First-principles data

tetragonal FeRh3Al2 in #123, biaxially strained by -1.6% in the (001) plane by DFT-PBEsol => strain perpendicular to the (001) plane 1.860 %